DFT results

According to r²SCAN, Au3 Cu2 In1 in Cmmm has an E above hull of 46 meV per atom, a cohesive energy of 3.49 eV atom⁻¹, a D(E$_F$) of 0.29 per eV per atom, a γ$_{bare}$ of 4.14 mJ/(mol K²), a ρ$_{calc}$ of 14.24 g cm⁻³ and a formation energy E$_f$ calculated with spin–orbit coupling (SOC) of -0.090 eV atom⁻¹.